{"compound": "Pd9AuBi2", "space_group": "P4/mmm", "method": "r2SCAN meta-GGA", "absorption cross section per unit volume of a small sphere in water from 400 to 700 nm [μm²/μm³]": 13, "absorption cross section per unit volume of a small sphere in water from 700 to 1350 nm [μm²/μm³]": 3.0}
{"compound": "EuLu2Po4", "space_group": "P2/m", "method": "r2SCAN+U", "average spin moment ms per Eu site including the moments it induces [Bohr magnetons]": 6.97}
{"compound": "(01-1)-oriented BiZrO4 surface", "space_group": "P-1", "system": "top layer O, then O and O, from the bulk band edges", "method": "r2SCAN meta-GGA", "surface ionization energy [eV]": 6.16}
{"compound": "Na3Pu2SnS6", "space_group": "C2/m", "method": "HSE06 hybrid DFT", "calculated Eg (one spin channel) [eV]": 3.36}